Computed values

Compound, Method, Remark, Result
Ti2InN(0001) (P63/mmc)/PbSe(100) (Fm-3m), r²SCAN+rVV10, this method failed a lab check: work of separation, work of interfacial separation 2.93 J/m^2
Mg(10-10) (P63/mmc)/MoTe2(001) (P21/m), r²SCAN+rVV10, -, work of interfacial separation 0.639 J/m^2; minimum distance across the interface d_min 2.79 Å; contact potential Vc -1.13 eV
I4/mmm Mn2Au(001) on I-42d AgGaTe2(101), r²SCAN+rVV10, this method failed a lab check: work of separation, work of interfacial separation 1.82 J/m^2
ZnSe(110) (F-43m)/InPO4(112) (Cmcm), r²SCAN+rVV10, -, work of interfacial separation 0.386 J/m^2; minimum distance across the interface d_min 1.97 Å; dipole potential step across the interface -0.391 eV
C2/m CuAl(001) on P-3m1 Sb2Te(0001), r²SCAN+rVV10, -, work of interfacial separation 1.12 J/m^2; minimum distance across the interface d_min 2.46 Å; contact potential Vc 0.10 eV
Mo3B2(100) (P4/mbm)/TiSb2(110) (I4/mcm), r²SCAN+rVV10, -, work of interfacial separation 3.41 J/m^2; minimum distance across the interface d_min 2.26 Å; contact potential Vc -1.02 eV
P-3m1 Ni2In3(10-10) on Pna21 BeSiN2(010), r²SCAN+rVV10, this method failed a lab check: work of separation, work of interfacial separation 1.53 J/m^2
Sr(001) on Ti-ended Ti2AlN(0001) (211 MAX structure), r²SCAN+rVV10, -, work of separation (WoS) 1.87 J/m^2; W_adh (upper limit 2 × metal surface energy) 0.84 J/m^2; θc 0 degrees; separation between the metal and substrate slabs 2.94 Å
LuPO4(110) (I41/amd)/SiSe2(100) (Ibam), r²SCAN+rVV10, -, work of interfacial separation 0.22 J/m^2; minimum distance across the interface d_min 2.83 Å; dipole potential step across the interface 0.75 eV
NiSb2(110) (Pnnm)/Y2Si2O7(010) (C2/m), r²SCAN+rVV10, this method failed a lab check: work of separation, work of interfacial separation 0.78 J/m^2
Fm-3m ZrO2(111) on Fdd2 PtF4(100), r²SCAN+rVV10, -, work of interfacial separation 1.45 J/m^2; minimum distance across the interface d_min 1.99 Å; dipole potential step across the interface -3.64 eV
F-43m GaN(110) on Pna21 CdP2(100), r²SCAN+rVV10, -, work of interfacial separation 0.73 J/m^2; minimum distance across the interface d_min 2.26 Å; dipole potential step across the interface 0.54 eV